Computed values

## LaY2Bi3 in P-3m1
r2SCAN+rVV10 results
density of states at the Fermi energy including spin-orbit interaction: 0.16 per eV per atom